Computed values

With PBEsol, we obtain for W<sub>4</sub>Rh (#166) (with the lattice vectors of Nb<sub>4</sub>Rh) (remark: doubtful) a Drude plasma energy ħω_p along the c axis of 5.373 eV.